First-principles data

## Ti6GaGe in P-6m2
r2SCAN meta-GGA results
colour CIELAB (L*): 79
colour CIELAB (a*): -1
colour CIELAB (b*): 4
colour CIELAB (C*): 4

## LaMgAgIn in F-43m
r2SCAN meta-GGA results
colour CIELAB (L*): 81
colour CIELAB (a*): 3
colour CIELAB (b*): 3
colour CIELAB (C*): 4